Computed values

Ni5Te2O12 [No. 5] by r2SCAN+U => NN Ni–O separation 1.86 Å, NN Te–O separation 1.91 Å
LaSb3Te6 [No. 160] by HSE => calculated min. direct gap 0.56 eV
Ga7P3As3Sb [R3m] by PET-MAD-S 1.6 (machine-learned potential) => lowest q = 0 optical phonon frequency ν_opt (minus sign if imaginary) 35.84 cm-1, average κL at 300 K 21.28 W/m-K, lattice thermal conductivity perpendicular to the c axis at 300 K 24.14 W/m-K, phonon thermal conductivity along the c-axis at 300 K 15.56 W/m-K, directionally averaged lattice thermal conductivity at 300 K without isotope scattering 21.79 W/m-K
Y6Sn2BiTe3 [No. 12], recoil-free γ-ray resonance absorption by tin-119 by r2SCAN+rVV10 => Sn isomer shift relative to CaSnO3 or SnO2 1.85 mm/s, quadrupole splitting (QS) at the Sn site -0.10 mm/s, principal EFG component Vzz at the Sn site 1.26 ×10²¹ V/m², asymmetry parameter of the electric field gradient at Sn 0.02
Ba2TeSe [No. 160] by r2SCAN+rVV10 => principal EFG component Vzz at the Te site 1.40 ×10²¹ V/m², asymmetry parameter of the electric field gradient at Te 0.00, principal EFG component Vzz at the Se site -0.70 ×10²¹ V/m², asymmetry parameter of the electric field gradient at Se 0.00
film of YH2(111) on La4Ti3O12(0001) by r2SCAN+rVV10 (remark: this method failed a lab check: work of separation) => work of separation W_sep 0.790 J/m^2
Hg2PdCu3 [No. 164] by r²SCAN => volume 15.0 Å³ per atom
La3IrAs [Cmcm] by r2SCAN+rVV10 => principal EFG component Vzz at the As site -4.98 ×10²¹ V/m², asymmetry parameter of the electric field gradient at As 0.99, absolute value of the nuclear quadrupole coupling constant of arsenic 37.5 MHz, maximum arsenic nuclear quadrupole resonance (NQR) frequency 21.6 MHz
Hf2NbS3Te3 [No. 156] by r2SCAN+D3(BJ) => unit-cell parameter a 3.681 Å, c-axis lattice parameter 19.14 Å, mass density 6.869 g/cm^3, average nearest-neighbour interatomic distance 2.665 Å
Ca3LaFe4C4 [No. 107], (100) in-plane biaxial strain of -1% by r²SCAN => lowest q = 0 optical phonon frequency ν_opt (minus sign if imaginary) 87.64 cm-1
Ga8PAs6Sb [No. 6], Se on the As site (site 6 of 6), substitution level 1/12 by HSE (remark: doubtful: it includes the strain energy of another functional's geometry) => energy of substitution 0.64 eV
In0.5625Ga0.4375As0.75P0.25/In0.5Al0.5As on InP(001) by HSE06 + SOC => Ec(In0.5Al0.5As) - Ec(In0.5625Ga0.4375As0.75P0.25) 0.419 eV, Ev(In0.5625Ga0.4375As0.75P0.25) - Ev(In0.5Al0.5As) 0.211 eV, calculated bandgap of In0.5625Ga0.4375As0.75P0.25 0.799 eV, calculated bandgap of In0.5Al0.5As 1.43 eV
LaScPd2Sn2 [No. 164] by r²SCAN => unscreened plasma frequency 3.87 eV, RMS Fermi velocity 6.08 ×10⁵ m/s, ρ0λ product 20.5 ×10⁻¹⁶ Ω m², lowest plasma frequency ωp 3.62 eV, largest principal plasma frequency 3.99 eV, best-axis ρλ 19.9 ×10⁻¹⁶ Ω m²
MgBe2Se2S [No. 9] by r²SCAN => mass density 3.402 g/cm^3, average nearest-neighbour interatomic distance 2.207 Å, unit-cell parameter a 6.476 Å, unit-cell parameter b 11.36 Å, c-axis lattice parameter 6.496 Å, lattice parameter β (conventional cell) 108.4 deg
Zr5TiIr6 [No. 12] by r²SCAN => abs. cross section per particle volume (small sphere in water, 400–700 nm) 10 μm²/μm³, abs. cross section per particle volume (small sphere in water, 700–1350 nm) 4.4 μm²/μm³
kojonenite (Pd7SnTe2) by HSE => calculated E_gap with SO coupling 0.00 eV